crystal  symmetry  system  functional  result
Sn2GeSi9  No. 156  -  GGA-PBEsol  lowest zone-center optical phonon frequency (negative if imaginary) 38.08 cm^-1
Cs2RbAsF6  No. 225  ε_[110] = +1.6%, uniaxial  GGA-PBEsol  lowest zone-center optical phonon frequency (negative if imaginary) -57.28 cm^-1
InGaAl2Sb4  No. 115  -  PET-MAD-S 1.6 (machine-learned potential)  lowest zone-center optical phonon frequency (negative if imaginary) 41.55 cm^-1; directionally averaged lattice thermal conductivity κL at 300 K 15.58 W m⁻¹ K⁻¹; κL (⊥ c, 300 K) 17.48 W m⁻¹ K⁻¹; lattice thermal conductivity parallel to c (300 K) 11.79 W m⁻¹ K⁻¹; mean κ_lat of the monoisotopic crystal at T = 300 K 15.72 W m⁻¹ K⁻¹
PtGe2  No. 58  ε_[001] = +3.6%, uniaxial  HSE  lowest zone-center optical phonon frequency (negative if imaginary) 75.38 cm^-1